Computed values

[r²SCAN with spin–orbit coupling] Ta4Fe2N (Fd-3m): mL(Fe) with spins along the a direction = 0.067 Bohr magnetons
[r²SCAN with spin–orbit coupling] Nb2CoPt9 (P4/mmm): mL(Co) with spins along the a direction = 0.089 Bohr magnetons, orbital moment μL of Co for b-axis magnetisation = 0.079 Bohr magnetons
[r²SCAN with spin–orbit coupling] ZrNiRhPt (Pmmm): mL(Pt) with spins along the a direction = 0.026 Bohr magnetons
[r²SCAN with spin–orbit coupling] Ni9CuSn2 (P4/mmm): orbital magnetic moment of copper with spins along c = 0.005 Bohr magnetons, mL(Cu) with spins along the a direction = 0.003 Bohr magnetons
[r²SCAN with spin–orbit coupling] Pd3Pt2Au (P4/mmm): orbital magnetic moment of gold with spins along c = 0.005 Bohr magnetons, orbital moment μL of Au with magnetisation parallel to [110] = 0.008 Bohr magnetons
[r²SCAN with spin–orbit coupling] CrIrPt (I4mm): orbital moment μL of Cr with magnetisation parallel to [1 −1 0] = 0.092 Bohr magnetons, orbital moment μL of Pt with magnetisation parallel to [1 −1 0] = 0.004 Bohr magnetons, orbital moment μL of Cr with magnetisation parallel to [110] = 0.086 Bohr magnetons, orbital moment μL of Pt with magnetisation parallel to [110] = 0.017 Bohr magnetons
[r²SCAN with spin–orbit coupling] copper(II) tetracyanoborate (CuB2C8N8) (C2/m): orbital moment μL of Cu for b-axis magnetisation = 0.027 Bohr magnetons, orbital moment of Cu with magnetisation in the [0.38 0 1] direction = 0.027 Bohr magnetons
[r²SCAN with spin–orbit coupling] ZrFe4Sb (F-43m): mL(Zr) with spins along the a direction = -0.018 Bohr magnetons, mL(Fe) with spins along the a direction = 0.051 Bohr magnetons, mL(Sb) with spins along the a direction = -0.006 Bohr magnetons